Calculated properties

Crystal; Functional; Remark; Result
non-crystalline C42H29Si29 (2.321 g/cm3); r2SCAN+rVV10; "a learned potential made the glass; this method failed its lab check; its conductivities tend to be low"; "Allen–Feldman κ at 100 K 0.393 W m⁻¹ K⁻¹; Allen–Feldman κ at 150 K 0.612 W m⁻¹ K⁻¹; Allen–Feldman κ at 200 K 0.771 W m⁻¹ K⁻¹; Allen–Feldman κ at 250 K 0.884 W m⁻¹ K⁻¹; Allen–Feldman κ at 400 K 1.07 W m⁻¹ K⁻¹; Allen–Feldman κ at 500 K 1.13 W m⁻¹ K⁻¹"
non-crystalline 27.4Ga2O3–43MgO–20.7In2O3–8.9SnO2 (mol%); r2SCAN+rVV10; "a learned potential made the glass; this method failed its lab check; its conductivities tend to be low"; Allen–Feldman κ at 600 K 0.967 W m⁻¹ K⁻¹
non-crystalline In10S71Se19; r2SCAN+rVV10; "a learned potential made the glass; this method failed its lab check; its conductivities tend to be low"; Allen–Feldman κ at 600 K 0.151 W m⁻¹ K⁻¹
non-crystalline 41.8La2O3–58.2SiO2 (mol%); r2SCAN+rVV10; "a learned potential made the glass; this method failed its lab check; its conductivities tend to be low"; "Allen–Feldman κ at 100 K 0.370 W m⁻¹ K⁻¹; Allen–Feldman κ at 150 K 0.476 W m⁻¹ K⁻¹; Allen–Feldman κ at 200 K 0.547 W m⁻¹ K⁻¹; Allen–Feldman κ at 250 K 0.596 W m⁻¹ K⁻¹; Allen–Feldman κ at 400 K 0.677 W m⁻¹ K⁻¹; Allen–Feldman κ at 500 K 0.703 W m⁻¹ K⁻¹"